Simulation summary

Task: estimate the DFT-r2SCAN result for Ni3Pt2Rh (P2/m).
Answer: total magnetic moment 4.42 μB/formula unit

Q: What does r2SCAN+rVV10 give for CuKPRb (Pbcm)?
A: The M_tot per f.u. is 0.00 Bohr magnetons.

Task: estimate the DFT-r2SCAN result for Mn4Sn2O9F2 (C2/m) (remark: another spin order may be lower).
Answer: M_tot per f.u. 12.00 Bohr magnetons

Q: What does DFT-r2SCAN give for Y8Cu (P-62m)?
A: The net moment per formula unit is 0.00 μB.

Q: What does PBEsol+SOC give for CrF5Rb2 (P4/mmm)?
A: The net magnetic moment is 0.00 μB per formula unit.

Task: estimate the DFT-r2SCAN result for ScTaOs2 (Fm-3m).
Answer: M_tot per f.u. 0.00 Bohr magnetons

Task: estimate the DFT-PBE result for As2MnZn2 (P-3m1).
Answer: net magnetic moment 0.00 μB/formula unit

Task: estimate the DFT-PBEsol result for Ca2CoN2Ni (Pmmm).
Answer: magnetic moment 0.00 μB per formula unit

Q: What does PBE+U give for AuF11FeHf2 (C2/m) (remark: another spin order may be lower)?
A: The M_tot per f.u. is 4.00 Bohr magnetons.

Q: What does DFT-r2SCAN give for H3NiZr (Cmcm)?
A: The total magnetic moment is 0.00 μB/formula unit.

Q: What does DFT-r2SCAN give for BeMnNi (I4mm)?
A: The magnetic moment is 0.00 μB per formula unit.

Q: What does DFT-r2SCAN give for ZrCuGe2 (P4/nmm)?
A: The net magnetic moment is 0.00 μB per formula unit.

Task: estimate the r2SCAN+rVV10 result for SbAsTe2Se (R3m).
Answer: magnetic moment 0.00 μB/formula unit

Q: What does DFT-PBEsol give for Fe2Ni (P-3m1)?
A: The total spin moment is 5.62 μB per formula unit.

Q: What does DFT (LDA) give for AlCoCu (Imma) (remark: another spin order may be lower)?
A: The net moment is 0.82 μB/formula unit.

Task: estimate the DFT-r2SCAN result for AsP2RbZn4 (R-3m).
Answer: total magnetic moment 0.00 μB per formula unit

Q: What does DFT-r2SCAN give for BiK3O (P1)?
A: The net moment per formula unit is 0.00 μB.

Task: estimate the DFT-r2SCAN result for W2Co3Rh3 (Pm).
Answer: magnetic moment 0.00 μB per formula unit

Task: estimate the DFT-PBEsol result for Pb3FeNb2O9 (P-3m1) (remark: doubtful; another spin order may be lower).
Answer: magnetic moment per formula unit 4.00 μB

Q: What does DFT-PBEsol give for Nb2CoOsSn2 (I-42d)?
A: The net magnetic moment is 0.00 μB per formula unit.

Task: estimate the DFT-r2SCAN result for Au3Cs (R-3).
Answer: magnetic moment per formula unit 0.00 μB

Q: What does r2SCAN+rVV10 give for Ag4BaTe3 (P4/mmm)?
A: The total spin moment is 0.00 μB per formula unit.

Q: What does r2SCAN+rVV10 give for AsEu4Se3 (I4/mmm)?
A: The net magnetic moment is 27.00 μB/formula unit.

Task: estimate the DFT-r2SCAN result for AgSb2Y (P4/nmm).
Answer: total magnetic moment 0.00 μB per formula unit